Simulation summary

Q: What does r²SCAN give for orthorhombic GdCo₂SiC (space group Cmcm)?
A: The mean Bader atomic volume of gadolinium is 14.9 Å^3, the mean Bader atomic volume of cobalt is 12.3 Å^3, the mean Bader atomic volume of silicon is 14.2 Å^3 and the mean Bader atomic volume of carbon is 11.5 Å^3.

Task: estimate the r²SCAN result for cubic ZrRuIrGa (space group F4̄3m).
Answer: mean Bader atomic volume of zirconium 11.6 Å^3, mean Bader atomic volume of ruthenium 17.6 Å^3, mean Bader atomic volume of iridium 20.8 Å^3 and mean Bader atomic volume of gallium 12.1 Å^3

Task: estimate the r²SCAN result for rhombohedral La₃YIr₈ (space group R3m).
Answer: mean Bader atomic volume of lanthanum 18.6 Å^3, mean Bader atomic volume of yttrium 14.1 Å^3 and mean Bader atomic volume of iridium 19.4 Å^3

Q: What does r²SCAN give for orthorhombic Mn₅Si (space group Cmmm)?
A: The mean Bader atomic volume of manganese is 12.6 Å^3 and the mean Bader atomic volume of silicon is 16.4 Å^3.